crystal, space group, functional, result
Y4PtAsTe2, "P2/m, no. 10", r2SCAN+rVV10, C44 50.2 GPa; C55 44.1 GPa; C66 36.6 GPa; C15 -14.0 GPa; C25 16.8 GPa; C35 2.2 GPa
Sc3AsTe3, "P21/m, no. 11", r2SCAN+rVV10, C44 27.7 GPa; C55 24.6 GPa; C66 41.1 GPa; C15 0.4 GPa; C25 0.0 GPa; C35 1.0 GPa
FeAl3, "Cmcm, no. 63", r²SCAN, C11 222 GPa; C12 74.8 GPa; C13 31.9 GPa; C22 262 GPa; C23 41.9 GPa; C33 276 GPa
In2SbP, "I-42d, no. 122", r2SCAN+rVV10, C11 81.3 GPa; C12 44.5 GPa; C13 45.1 GPa; C33 79.9 GPa; C44 37.2 GPa; C66 35.9 GPa